First-principles data

Q: What does the study of a defect (r2SCAN, against HSE06's band edges) give for Sn on Se's site in Sc2Se3 [Fddd]?
A: The E_form (mid-gap Fermi level, growth conditions favoring the defect) is 1.82 eV and the formation energy of the defect on its preferred site (Fermi level at midgap, most favourable chemical potentials) is 1.71 eV.

Task: estimate the the study of a defect (r2SCAN, against HSE06's band edges) result for a substitutional platinum impurity at the silver site in Ag3SbS4 [Pmn21].
Answer: E_form (mid-gap Fermi level, growth conditions favoring the defect) 2.12 eV and formation energy of the defect on its preferred site (Fermi level at midgap, most favourable chemical potentials) 2.12 eV

Task: estimate the the study of a defect (r2SCAN, against HSE06's band edges) result for N on O's site in YPO4 [P21/c].
Answer: E_form (mid-gap Fermi level, growth conditions favoring the defect) 1.10 eV

Task: estimate the the study of a defect (r2SCAN, against HSE06's band edges) result for a lithium interstitial defect in monoclinic Ga2O3.
Answer: E_form (mid-gap Fermi level, growth conditions favoring the defect) 0.61 eV and interstitial formation energy at mid-gap (elemental reference) -1.73 eV

Q: What does the study of a defect (r2SCAN+rVV10, against HSE06's band edges) give for a hydrogen interstitial defect in ordered MoSe0.5S1.5 [Pnma]?
A: The E_form (mid-gap Fermi level, growth conditions favoring the defect) is 1.95 eV.

Q: What does the study of a defect (r2SCAN, against HSE06's band edges, with one trapped carrier's self-interaction removed) give for a substitutional copper impurity at the magnesium site in Mg2Zn2TeS3 [P-4m2]?
A: The E_form (mid-gap Fermi level, growth conditions favoring the defect) is 0.43 eV.

Task: estimate the the study of a defect (r2SCAN, against HSE06's band edges, with one trapped carrier's self-interaction removed) result for Na on Zn's site in MgZn3S4 [P-43m].
Answer: E_form (mid-gap Fermi level, growth conditions favoring the defect) 0.43 eV